Computed values

Calculations on RuIr2NbO8 (Cmm2, orthorhombic) with GGA-PBEsol yield a volume of the unit cell (Z = 2) of 260.7 Å³.
Calculations on Cd5OSe4 (I-4m2, tetragonal) with HSE yield a volume of the unit cell of 514.6 Å³ and a number of atoms in the cell of 20.